Simulation summary

- Sc2Ti2GeSi (P4mm): r2SCAN Sc 3d PDOS per atom integrated over occupied states 1.8, DOS-weighted average of E − E_F over occupied Sc 3d states -1.67 eV, Ti 3d PDOS per atom integrated over occupied states 2.9, DOS-weighted average of E − E_F over occupied Ti 3d states -1.55 eV, Ge 4s PDOS per atom integrated over occupied states 1.4, DOS-weighted average of E − E_F over occupied Ge 4s states -8.82 eV
- lithium orthothioborate (Pnma): r2SCAN B 2p PDOS per atom integrated over occupied states 2.3, S 3p PDOS per atom integrated over occupied states 4.9, sulfur 3p band centre (filled states only, valence band top at zero) -1.88 eV
- NaCl-type indium monotelluride: PBEsol density of states within about 0.2 eV of the Fermi energy 0.469 states/eV per atom, mean Fermi speed 9.913 10⁵ m/s
- Sc-terminated aluminium diboride-structured scandium diboride (0001) with an antimony(0001) overlayer: r²SCAN+rVV10 interfacial work of separation 1.55 J/m2, Young contact angle θ_Y 0 degrees, metal–substrate distance 2.40 Å